DFT results

According to PET-OMat-S (machine-learned potential), SnNb4C2S [P-6m2, hexagonal] has a unit cell volume of 120.4 Å³ and a number of formula units Z of 1.

At the PBE level, Zn2MgO3 [P-3m1, trigonal] shows a conventional cell volume of 59.97 Å³ and a number of atoms in the cell of 6.

According to PET-OMAD-S (machine-learned potential), Cu2CaSiS2Se2 [Fmm2, orthorhombic] has a conventional cell volume (32 atoms) of 655.8 Å³ and a volume per atom of 20.49 Å³.

According to r2SCAN+rVV10, Ba3BiN [P63/mmc] has a cell volume of 335.0 Å³, a number of atoms in the cell of 10 and a volume per atom of 33.50 Å³.

According to r²SCAN, ordered Hf0.5Zr0.5Mg5 [C2/m, monoclinic] has a unit cell volume of 529.1 Å³ and a number of atoms in the cell of 24.

According to PBEsol, NiTi [P4/nmm, tetragonal] has a volume of the unit cell of 52.60 Å³ and a number of atoms in the cell of 4.

According to r²SCAN, chalcopyrite GaLiTe2 [I-42d, tetragonal] has a unit cell volume of 481.0 Å³, a number of formula units Z of 4 and a volume per atom of 30.06 Å³.

According to r2SCAN+rVV10, MgAcCsS3 [P21/m, monoclinic] has a volume of the unit cell of 406.4 Å³ and a number of atoms in the cell of 12.

At the r²SCAN level, Ti3Ni4Ge2SnSi [Imm2, orthorhombic] shows a volume of the conventional unit cell of 313.2 Å³ and a number of formula units Z of 2.

According to HSE06, Al5Cu [P-62m, hexagonal] has a unit cell volume (6 atoms) of 93.63 Å³.

At the PBEsol level, Nb2WTa2C5 [P3m1, trigonal] shows a unit cell volume of 110.9 Å³, a number of formula units Z of 1 and a volume per atom of 11.09 Å³.

According to r²SCAN, Cr8B [Pmmn, orthorhombic] has a cell volume V of 853.2 Å³ and a number of atoms in the cell of 72.

At the r²SCAN level, Be3W2Si [P4332, cubic] shows a conventional cell volume (Z = 4) of 261.8 Å³ and a volume per atom of 10.91 Å³.

According to PBEsol, In2Zn2O5 [R3m, rhombohedral] has a unit-cell volume (hexagonal axes) of 347.7 Å³, a number of atoms in the cell of 27 and a volume per atom of 12.88 Å³.

According to r²SCAN, Ni3ZnY2 [R-3m, rhombohedral] has a cell volume (hexagonal axes) of 287.1 Å³ and a number of atoms in the cell of 18.

At the LDA level, MgZn2Te3 [Imm2] shows a unit cell volume of 341.7 Å³ and a number of formula units Z of 2.

At the revTPSS level, AgGa3Mg8Li4 [Pm-3m, cubic] shows a cell volume (Z = 1) of 287.5 Å³.

At the PET-OMat-S (machine-learned potential) level, SnPbO3 [Amm2, orthorhombic] shows a unit cell volume (10 atoms) of 143.8 Å³.

At the r2SCAN+rVV10 level, TiWS2Se2 [Cm] shows a cell volume V of 238.4 Å³ and a number of atoms in the cell of 12.

According to PBEsol, Sb3N5 [Cmcm] has a unit-cell volume (Z = 4) of 439.9 Å³ and a volume per atom of 13.75 Å³.

At the r²SCAN level, AuNi2Y3 [P4/mmm, tetragonal] shows a cell volume V (6 atoms) of 122.9 Å³.

According to r²SCAN, MgSnO2 [Ama2] has a unit cell volume of 550.7 Å³ and a number of formula units Z of 8.

At the PBEsol level, Co3Mo [I4/mmm, tetragonal] shows a cell volume V of 90.20 Å³ and a number of formula units Z of 2.

At the PBEsol level, YbCs2Cl4 [I4/mmm, tetragonal] shows a unit cell volume of 481.1 Å³ and a number of formula units Z of 2.

According to r2SCAN+rVV10, Sb2Br5Cl [P1, triclinic] has a unit cell volume of 286.8 Å³ and a number of formula units Z of 1.

At the r²SCAN level, UTlO3 [Pm-3m, cubic] shows a cell volume of 81.15 Å³, a number of atoms in the cell of 5 and a volume per atom of 16.23 Å³.

At the r²SCAN level, Bi5Se8 [F-43m] shows a unit cell volume of 1759 Å³ and a number of atoms in the cell of 52.

According to r2SCAN+rVV10, ZnCu2GeTeSe3 [Cm, monoclinic] has a cell volume V of 363.7 Å³, a number of formula units Z of 2 and a volume per atom of 22.73 Å³.

According to PET-OMat-S (machine-learned potential), NiPd5GeSi2 [Amm2, orthorhombic] has a unit cell volume of 256.9 Å³ and a number of formula units Z of 2.

At the PBEsol level, Hf2TiN3 [I4/mmm] shows a cell volume (12 atoms) of 129.4 Å³.

At the r²SCAN level, KNaSe [F-43m, cubic] shows a cell volume (Z = 4) of 388.5 Å³ and a volume per atom of 32.37 Å³.

According to r²SCAN, Ba2ZnSn [Imm2] has a unit cell volume of 270.7 Å³ and a number of atoms in the cell of 8.